Simulation summary

Within r2SCAN, WMoRu2 [Pmmm] is found to have a unit-cell volume of 58.87 Å³ and a number of formula units Z of 1.
Within r2SCANh, delafossite CuAlO2 [R-3m] is found to have a unit-cell volume (hexagonal axes) of 118.1 Å³ and a number of atoms in the cell of 12.